Compound & Symmetry & Theory & Calculated Eg (direct) [eV] & Calculated band-gap energy (incl. SOC) [eV] \\
\hline
Ba3CuSb2O9 & Cmc2_1 & DFT-HSE06 & 2.21 & 2.21 \\